Calculated properties

r2SCAN+rVV10 run on K3Au3SbAs (R3m) finished: volume per atom = 28 Å³ per atom
DFT-r2SCAN run on NaPF₆ (sodium hexafluorophosphate) (No. 225) finished: ρ = 2.432 g/cc, average nearest-neighbor distance = 1.694 Å, distance from fluorine to the closest atom in its first coordination shell = 1.615 Å, maximum first-shell bond length around fluorine = 1.615 Å; vs experiment: density = 2.505 g/cm³ (cubic)
DFT-PBEsol run on antifluorite lithium selenide finished: ρ = 2.933 g/cc, average nearest-neighbor distance = 2.575 Å, a = 5.947 Å, average Se-site bond length (8 nearest neighbors) = 2.575 Å; vs experiment: density = 2.91 g/cm³, a = 6.002 Å (antifluorite)
r2SCAN+U+rVV10 run on LiVMoCl6 (P312) finished: net magnetization = 0.0 Bohr magnetons per atom
DFT-PBEsol run on Be (beryllium) (No. 194) finished: DOS within ~0.2 eV of E_F = 0.059 states/eV per atom, isotropically averaged Drude plasma energy = 5.652 eV, intraband plasma energy for polarisation parallel to the basal plane = 6.045 eV, intraband plasma frequency ω_p (E ∥ c) = 4.771 eV, ⟨ρλ⟩ (orientational average) = 19.43 10⁻¹⁶ Ω m², in-plane ρλ product = 17.45 10⁻¹⁶ Ω m²
r2SCAN+rVV10 run on CdMoTeO6 (P-421m) finished: B_0 = 68 GPa
GLLB-SC run on Bi₂Mg₂Ca (No. 164) finished: m_e* = 0.07 m_e
DFT-r2SCAN run on Pt₂PaTh (No. 14) finished: E_f = -1.1 eV/atom
DFT-r2SCAN run on CrBr2 (C2/m) finished: maximum local magnetic moment = 3.54 Bohr magnetons, saturation magnetisation μ_0M_s = 0.00 T, energy change from FM to the most stable non-FM ordering = -14 meV per magnetic atom
DFT-HSE06 run on PtNa₂As₂ (No. 14) finished: theoretical lowest direct bandgap = 1.19 eV
DFT-PBEsol run on Ti4Al3Si4Ge (C2) finished: DOS within ~0.4 eV of E_F = 0.648 states/eV per atom, TiSiGe–TiAlSi mixing energy (Fdd2 endmembers as reference) = -11.71 meV/atom
PBE+D3(BJ) run on ZrTiN2Cl2 (P2/m), sheet, 2 layers finished: VBM depth below vacuum = 6.6 eV